First-principles data

Calculations on MnHfO3 (R-3) (double counting: following, kelvin: 600) with PBEsol+DMFT at 600 K yield a magnetic ions' share of the states at the poorer edge of the gap by DMFT, taken as 0 if there is no gap or a wide band sets it of 10 % and a mean lasting moment of the Mn atoms by DMFT of 4.9 μB.
With PBEsol+DMFT at 600 K with a fixed double counting, we obtain for Hg2Pd3VSe6 (P-3m1) (double counting: fixed, kelvin: 600) a magnetic ions' share of the states at the poorer edge of the gap by DMFT, taken as 0 if there is no gap or a wide band sets it of 0.0 %.
Calculations on Co2Ni7H (P-31m) (double counting: fixed, kelvin: 600) with PBEsol+DMFT at 600 K with a fixed double counting yield a magnetic ions' share of the states at the poorer edge of the gap by DMFT, taken as 0 if there is no gap or a wide band sets it of 0.0 % and a mean lasting moment of the Co atoms by DMFT of 1.1 μB.
Calculations on Ti2Fe4SnSb (R-3m) (double counting: fixed, kelvin: 600) with PBEsol+DMFT at 600 K with a fixed double counting yield a magnetic ions' share of the states at the poorer edge of the gap by DMFT, taken as 0 if there is no gap or a wide band sets it of 0.0 %.
Calculations on Cs4CoS2I2 (Immm) (double counting: following, kelvin: 600) with PBEsol+DMFT at 600 K yield a magnetic ions' share of the states at the poorer edge of the gap by DMFT, taken as 0 if there is no gap or a wide band sets it of 55 %.
Calculations on quadruple perovskite CaCu3Fe4O12 (Im-3) (j: 1.0, double counting: fixed, kelvin: 600) with PBEsol+DMFT at 600 K with J = 1 eV and a fixed double counting yield a magnetic ions' share of the states at the poorer edge of the gap by DMFT, taken as 0 if there is no gap or a wide band sets it of 0.0 %.
Calculations on TaFeB (P-62m) with PBEsol+DMFT at 600 K with a fixed double counting yield a magnetic ions' share of the states at the poorer edge of the gap by DMFT, taken as 0 if there is no gap or a wide band sets it of 0.0 %.
Calculations on CsCr(CO3)2 (R-3) with PBEsol+DMFT at 600 K yield a magnetic ions' share of the states at the poorer edge of the gap by DMFT, taken as 0 if there is no gap or a wide band sets it of 67 % and a mean lasting moment of the Cr atoms by DMFT of 3.0 μB.
With PBEsol+DMFT at 600 K, we obtain for LiCoBO3 (P-1) (double counting: following, kelvin: 600) a magnetic ions' share of the states at the poorer edge of the gap by DMFT, taken as 0 if there is no gap or a wide band sets it of 88 % and a mean lasting moment of the Co atoms by DMFT of 2.9 μB.
Calculations on Mn2TlAsTe (I4mm) (double counting: following, kelvin: 600) with PBEsol+DMFT at 600 K yield a magnetic ions' share of the states at the poorer edge of the gap by DMFT, taken as 0 if there is no gap or a wide band sets it of 19 %.
With PBEsol+DMFT at 600 K, we obtain for potassium manganese trichloride (Pnma) a magnetic ions' share of the states at the poorer edge of the gap by DMFT, taken as 0 if there is no gap or a wide band sets it of 0.0 % and a mean lasting moment of the Mn atoms by DMFT of 4.9 μB.
Calculations on TlNiCoSe2 (I-4m2) (double counting: fixed, kelvin: 600) with PBEsol+DMFT at 600 K with a fixed double counting yield a magnetic ions' share of the states at the poorer edge of the gap by DMFT, taken as 0 if there is no gap or a wide band sets it of 0.0 %.
Calculations on CoThTe3 (Cmcm) (double counting: fixed, kelvin: 600) with PBEsol+DMFT at 600 K with a fixed double counting yield a magnetic ions' share of the states at the poorer edge of the gap by DMFT, taken as 0 if there is no gap or a wide band sets it of 0.0 %.
With PBEsol+DMFT at 600 K with a fixed double counting, we obtain for SrCo2H6 (P63/mcm) a magnetic ions' share of the states at the poorer edge of the gap by DMFT, taken as 0 if there is no gap or a wide band sets it of 0.0 %.
Calculations on Sr2MnGaO5 (P4/mmm) (double counting: following, kelvin: 600) with PBEsol+DMFT at 600 K yield a magnetic ions' share of the states at the poorer edge of the gap by DMFT, taken as 0 if there is no gap or a wide band sets it of 50 % and a mean lasting moment of the Mn atoms by DMFT of 3.9 μB.
Calculations on NaFeS2 (I-42d) (double counting: fixed, kelvin: 600) with PBEsol+DMFT at 600 K with a fixed double counting yield a magnetic ions' share of the states at the poorer edge of the gap by DMFT, taken as 0 if there is no gap or a wide band sets it of 0.0 %.
With PBEsol+DMFT at 600 K, we obtain for NiAs-type MnO (P63/mmc) (double counting: following, kelvin: 600) a magnetic ions' share of the states at the poorer edge of the gap by DMFT, taken as 0 if there is no gap or a wide band sets it of 0.0 % and a mean lasting moment of the Mn atoms by DMFT of 4.8 μB.
With PBEsol+DMFT at 600 K with a fixed double counting, we obtain for Ti2CrC3 (P-3m1) (double counting: fixed, kelvin: 600) a magnetic ions' share of the states at the poorer edge of the gap by DMFT, taken as 0 if there is no gap or a wide band sets it of 0.0 %.
Calculations on Co2VO4 (I41/amd) (double counting: following, kelvin: 600) with PBEsol+DMFT at 600 K yield a magnetic ions' share of the states at the poorer edge of the gap by DMFT, taken as 0 if there is no gap or a wide band sets it of 0.0 %.
With PBEsol+DMFT at 600 K with a fixed double counting, we obtain for half-Heusler TiCoSn (double counting: fixed, kelvin: 600) a magnetic ions' share of the states at the poorer edge of the gap by DMFT, taken as 0 if there is no gap or a wide band sets it of 0.0 %.
Calculations on lanthanum orthochromite (R-3c) (double counting: following, kelvin: 600) with PBEsol+DMFT at 600 K yield a magnetic ions' share of the states at the poorer edge of the gap by DMFT, taken as 0 if there is no gap or a wide band sets it of 75 %.
With PBEsol+DMFT at 600 K, we obtain for γ-manganese(IV) oxide (C2/m) (double counting: following, kelvin: 600) a magnetic ions' share of the states at the poorer edge of the gap by DMFT, taken as 0 if there is no gap or a wide band sets it of 54 %.
Calculations on La2Mn2Si2C (C2/m) (double counting: fixed, kelvin: 600) with PBEsol+DMFT at 600 K with a fixed double counting yield a magnetic ions' share of the states at the poorer edge of the gap by DMFT, taken as 0 if there is no gap or a wide band sets it of 0.0 %.
With PBEsol+DMFT at 600 K with a fixed double counting, we obtain for Mn2Au (I4/mmm) (double counting: fixed, kelvin: 600) a magnetic ions' share of the states at the poorer edge of the gap by DMFT, taken as 0 if there is no gap or a wide band sets it of 0.0 %.
Calculations on Fe5Pd3B (P-62m) (double counting: fixed, kelvin: 600) with PBEsol+DMFT at 600 K with a fixed double counting yield a magnetic ions' share of the states at the poorer edge of the gap by DMFT, taken as 0 if there is no gap or a wide band sets it of 0.0 % and a mean lasting moment of the Fe atoms by DMFT of 2.2 μB.
Calculations on CaLaTi2O6 (R32) with PBEsol+DMFT at 600 K yield a magnetic ions' share of the states at the poorer edge of the gap by DMFT, taken as 0 if there is no gap or a wide band sets it of 0.0 %.
With PBEsol+DMFT at 600 K with a fixed double counting, we obtain for LuCo4In (F-43m) (double counting: fixed, kelvin: 600) a magnetic ions' share of the states at the poorer edge of the gap by DMFT, taken as 0 if there is no gap or a wide band sets it of 0.0 % and a mean lasting moment of the Co atoms by DMFT of 0.7 μB.
With PBEsol+DMFT at 600 K, we obtain for Sr2Bi2Ti2OF2 (I4/mmm) a magnetic ions' share of the states at the poorer edge of the gap by DMFT, taken as 0 if there is no gap or a wide band sets it of 0.0 %.
Calculations on NaVSi2O6 pyroxene (u: 4.4, double counting: following, kelvin: 600) with PBEsol+DMFT at 600 K with U = 4.4 eV yield a magnetic ions' share of the states at the poorer edge of the gap by DMFT, taken as 0 if there is no gap or a wide band sets it of 90 %.
Calculations on Ti3PtO (I4/mcm) with PBEsol+DMFT at 600 K with a fixed double counting yield a magnetic ions' share of the states at the poorer edge of the gap by DMFT, taken as 0 if there is no gap or a wide band sets it of 0.0 %.
Calculations on VCrRh6 (Fm-3m) (double counting: fixed, kelvin: 600) with PBEsol+DMFT at 600 K with a fixed double counting yield a magnetic ions' share of the states at the poorer edge of the gap by DMFT, taken as 0 if there is no gap or a wide band sets it of 0.0 %.
With PBEsol+DMFT at 600 K with J = 0.6 eV and a fixed double counting, we obtain for YCrFeSi2 (I-4m2) (j: 0.6, double counting: fixed, kelvin: 600) a magnetic ions' share of the states at the poorer edge of the gap by DMFT, taken as 0 if there is no gap or a wide band sets it of 0.0 %.